{"compound": "Zr3Co11B4", "space_group": "P6/mmm", "method": "r²SCAN", "unit cell volume [Å³]": 199.4, "number of formula units Z": 1}